{"compound": "Ge3MoN3", "space_group": "No. 15", "method": "r2SCAN meta-GGA", "unit cell volume [Å³]": 1512, "number of atoms in the cell": 112}
{"compound": "SrY3Si4", "space_group": "No. 2", "method": "r²SCAN+rVV10", "unit cell volume [Å³]": 364.8, "number of formula units Z": 2}
{"compound": "Sr2AuZn2", "space_group": "No. 38", "method": "r2SCAN meta-GGA", "cell volume V (10 atoms) [Å³]": 267.2}
{"compound": "CdSb2", "space_group": "P-3m1", "method": "TM", "volume of the conventional unit cell [Å³]": 80.31, "number of atoms in the cell": 3, "volume per atom [Å³]": 26.77}
{"compound": "In4Sb3As", "space_group": "No. 215", "method": "GGA-PBE", "unit-cell volume [Å³]": 278.1, "number of formula units Z": 1}
{"compound": "ZnAl2Zr7N11", "space_group": "Pm", "method": "r2SCAN meta-GGA", "unit cell volume [Å³]": 517.0, "number of formula units Z": 2}
{"compound": "Li4SiGe3O10", "space_group": "No. 1", "method": "rigid-ion Morse (force field)", "unit cell volume [Å³]": 230.2, "number of formula units Z": 1}
{"compound": "zinc-blende SiGe", "space_group": "F-43m", "method": "DFT-LDA", "unit cell volume [Å³]": 164.7, "number of formula units Z": 4}
{"compound": "delafossite CuInO2", "space_group": "R-3m", "method": "MACE-MPA-0+D3(BJ) (machine-learned potential)", "conventional cell volume (hexagonal axes) [Å³]": 168.5, "number of formula units Z": 3, "volume per atom [Å³]": 14.04}
{"compound": "Y2AgAuTe", "space_group": "No. 187", "method": "MACE-MPA-0 (machine-learned potential)", "unit cell volume [Å³]": 134.8, "number of formula units Z": 1}
{"compound": "RbK2Tl3I6", "space_group": "C2/m", "method": "r²SCAN+rVV10", "unit cell volume (24 atoms) [Å³]": 1047}
{"compound": "In4Ga3N6Sb", "space_group": "No. 160", "method": "r2SCAN meta-GGA", "volume of the unit cell (hexagonal axes, Z = 3) [Å³]": 685.2, "volume per atom [Å³]": 16.31}
{"compound": "GeH2S3", "space_group": "No. 9", "method": "r2SCAN meta-GGA", "conventional cell volume [Å³]": 489.8, "number of formula units Z": 4, "volume per atom [Å³]": 20.41}
{"compound": "BaZnO2", "space_group": "No. 166", "method": "LDA+U", "conventional cell volume (hexagonal axes, 12 atoms) [Å³]": 246.1}
{"compound": "SnSi3C2Ge2", "space_group": "No. 25", "method": "r2SCAN meta-GGA", "cell volume V [Å³]": 131.9, "number of formula units Z": 1, "volume per atom [Å³]": 16.49}
{"compound": "Y3Cu2Ga", "space_group": "P4/mmm", "method": "r2SCAN meta-GGA", "cell volume [Å³]": 128.8, "number of atoms in the cell": 6}